Calculated properties

formula, space group, case, functional, result
V5Ge3, P63/mcm, -, r2SCAN+SOC, spin-only magnetisation 0.17 T
bismuth copper oxide BiCuO2, "P21/m, no. 11", Ni replacing Cu, r2SCAN+rVV10 with HSE06 band edges, charge-state transition level (0/+) referenced to the VBM 0.92 eV; donor ionization energy (0/+) 0.91 eV; acceptor ionization energy (−/0) 1.74 eV; charge-state transition level (−/0) under the CBM 0.09 eV